NiMnSrAs$_{2}$ in I$\bar{4}$m2 | DFT-r2SCAN | net magnetic moment: 3.04 μB per formula unit
MoSi$_{2}$N$_{4}$ in P6$_{3}$/mmc | DFT-r2SCAN | magnetic moment: 0.00 μB/formula unit
β-FeBiO$_{3}$ | DFT-HSE06 | total magnetic moment: 0.00 μB per formula unit
Ag$_{3}$Ni$_{3}$Ru$_{2}$ in Pmm2 | DFT-HSE06 (remark: another spin order may be lower) | total spin moment: 6.93 μB per formula unit
Si$_{2}$H$_{2}$Se$_{3}$ in P6$_{1}$ | DFT-r2SCAN | magnetic moment: 0.00 μB per formula unit
Hf$_{3}$ScC$_{4}$ in I4/m | DFT-r2SCAN | total spin moment: 0.00 μB per formula unit
MnCrK$_{2}$F$_{10}$ in Pmc2$_{1}$ | PBE+U (remark: another spin order may be lower) | total magnetic moment per formula unit: 5.00 μ_B
YMnCu4 in F-43m | DFT-r2SCAN | net magnetic moment: 4.46 μB per formula unit